Simulation summary

Formula & Symmetry & Method & Estimated Ce³⁺ 5d→4f emission energy [eV] \\
\hline
pyrochlore Y2Ge2O7 & Fd-3m & an estimate of Ce³⁺'s light (r2SCAN+U ΔSCF and a learned potential's force constants, scaled to measurement) & 2.81 \\